With PET-MAD-S 1.6 (machine-learned potential), we obtain for BaGe [Cmcm] a unit-cell volume (Z = 4) of 264.6 Å³ and a volume per atom of 33.07 Å³.
With GGA-PBEsol, we obtain for cinnabar-phase HgSe [P3121] a conventional cell volume of 138.4 Å³ and a number of atoms in the cell of 6.